Computed values

* AlIr2Zn (space group P4/mmm): hybrid DFT (HSE06) lowest ω_opt(Γ) (< 0 if imaginary) 114.9 1/cm